First-principles data

When the (0001) face of NaSc₃S₄ (sodium scandium sulfide) [R3̄m] is calculated with r2SCAN+rVV10, the surface energy is 0.82 J/m^2. When the (110) surface of HfIrSn [F-43m] is calculated with DFT-r2SCAN, the surface energy is 1.67 J/m^2. When the (010) surface of MgBeCd2Te4 [Cm] (11.0 Å film) is calculated with DFT-HSE06, the surface energy is 0.23 J/m^2. We ran HSE12+SOC on the (112̄0) face of Nb₃VN₄ (niobium vanadium nitride) [P3m1] (7.8 Å thick film) (remark: doubtful: it includes the strain energy of another functional's geometry) and found that its surface energy is 1.26 J/m^2. When the (131) surface of RaSbO2Br [Cmcm] is calculated with r2SCAN+rVV10, the surface energy is 0.51 J/m^2. When the (010) face of Ti₄Fe₂As₃ (titanium iron arsenide) [Amm2] (5.5 Å thick film) is calculated with DFT-PBEsol, the surface energy is 2.27 J/m^2. When a (110)-oriented alpha-PbO2-type tin(IV) oxide surface is calculated with DFT-r2SCAN, the surface energy is 1.50 J/m^2. When a (100)-oriented BaMnB₂O₅ surface [P2₁/c] (terminated by O over Ba) is calculated with r2SCAN+U, the surface energy is 0.86 J/m^2. We ran DFT-HSE06 on a (110)-oriented Sc₄Te₄Se surface [C2/m] (3.8 Å thick film) (remark: doubtful: it includes the strain energy of another functional's geometry) and found that its surface energy is 0.59 J/m^2. We ran RPBE on a (001)-oriented Bi₄As₃Te surface [Pm] and found that its surface energy is 0.07 J/m^2. When the (201) surface of Ca3PtP2 [Pnma] is calculated with DFT-r2SCAN (remark: may be polar), the surface energy is 0.87 J/m^2. When the (011) surface of CaCo5P3 [Cmcm] is calculated with DFT-r2SCAN, the surface energy is 1.85 J/m^2. When a (001)-oriented K₂FeC₄O₄ surface [Fddd] (spin-restricted) is calculated with DFT-r2SCAN, the surface energy is 0.14 J/m^2. When the (110) surface of Ti2GaGe3 [Amm2] is calculated with DFT-r2SCAN, the surface energy is 1.35 J/m^2. When a (011̄5)-oriented YScAl₂C₂O₂ surface [R3̄m] is calculated with DFT-r2SCAN, the surface energy is 1.43 J/m^2. When the (010) surface of Nb3MoRu [Cmcm] (16.1 Å film) is calculated with vdW-DF-cx (remark: doubtful: it includes the strain energy of another functional's geometry), the surface energy is 3.36 J/m^2. We ran DFT-HSE06 on the (110) surface of Rh4Pt5 [I4/mmm] (11.6 Å film) (remark: doubtful: it includes the strain energy of another functional's geometry) and found that its surface energy is 2.14 J/m^2. When the (11-26) surface of Sr4Ti3Nb2O15 [R-3m] is calculated with DFT-r2SCAN (remark: perhaps lowered by a distortion), the surface energy is 1.27 J/m^2. When a (201̄)-oriented BiCu₄Al₃(SO₄)₈ surface [C2/m] is calculated with DFT-r2SCAN, the surface energy is 0.19 J/m^2. When the (101̄4) face of AgSbTe₂ (silver antimony ditelluride) [R3̄m] (terminated by AgSbTe₂ over AgSbTe₂) is calculated with r2SCAN+rVV10, the surface energy is 0.40 J/m^2. We ran DFT-r2SCAN on the (112̄2) face of Mn-Fe-Ga compound MnFe₄Ga [P3̄m1] and found that its surface energy is 2.29 J/m^2. When the (001) surface of NpAu2Si2 [I4/mmm] (ending in half a plane of Au over Si) is calculated with DFT-r2SCAN, the surface energy is 1.16 J/m^2. When the (100) face of SrNi₂Si (strontium nickel silicide) [Pmmn] (4.0 Å thick film) is calculated with DFT-HSE06 (remark: doubtful: it includes the strain energy of another functional's geometry), the surface energy is 1.25 J/m^2. We ran DFT-r2SCAN on the (001) face of Zr-Pd-Cd compound Zr₂Pd₃Cd [P4mm] and found that its surface energy is 1.49 J/m^2.